| compound | space group | system | theory | κL along a in a single 100 nm grain [W/m-K] | lattice contribution to the thermal conductivity along b within one grain of size 100 nm [W/m-K] | κL along c in a single 100 nm grain [W/m-K] |
|---|---|---|---|---|---|---|
| copper(II) tantalate | P-1, No. 2 | 300 K | r2SCAN meta-GGA | 8.2 | 6.6 | 6.0 |
| Sr6YGa(BO3)6 | R-3, No. 148 | 600 K | r2SCAN meta-GGA | 1.2 | 1.2 | 1.4 |
| Sc2In4O9 | P-3c1 | at 600 K | r2SCAN meta-GGA | 3.4 | 3.4 | 3.2 |
| CaFe2O4-type BaDy2O4 | - | 600 K | r2SCAN meta-GGA | 1.8 | 3.7 | 1.7 |
| ZnAlSbTe | R3m | at 600 K | r2SCAN+rVV10 | 4.2 | 4.2 | 3.3 |
| Tb7CoI12 | R-3, No. 148 | 300 K | r2SCAN+rVV10 | 0.49 | 0.49 | 0.54 |
| La2Ta2O7F2 | C2/m, No. 12 | 600 K | r2SCAN meta-GGA | 1.9 | 4.4 | 2.0 |
| CsLiHgS2 | Cmme | at 300 K | r2SCAN+rVV10 | 1.4 | 0.64 | 0.98 |